r2SCAN with HSE06 band edges run on BaGaBO₃F₂ (P6₃/m), V_B defect (remark: further charges may be stable) finished: zero phonon line (hole capture at charge -3) = 4.05 eV, relaxation energy (hole capture at charge -3) = 1.11 eV, mean phonon energy (hole capture at charge -3) = 37 meV, lower bound on the Huang Rhys factor (hole capture at charge -3) = 30.3, classical barrier to nonradiative capture (hole capture at charge -3) = 1.94 eV, emission peak if radiative (hole capture at charge -3) = 2.93 eV
derived from r2SCAN and from the RPA on formation and cohesion (on r2SCAN's orbitals) run on Ni4GeAs (Pnma) finished: excess of the RPA's formation energy over the functional's = 0.01 eV per atom
DFT-r2SCAN run on intermetallic Mg₂Hf₃Zr₂ (Cmmm) finished: absorption of a small sphere in water (400 to 700 nm) = 17 μm²/μm³, absorption of a small sphere in water (700 to 1350 nm) = 3.9 μm²/μm³
r2SCAN+U+rVV10 run on Mn2PdO6 (C2/m) finished: mean electron mass = 1.80 m_e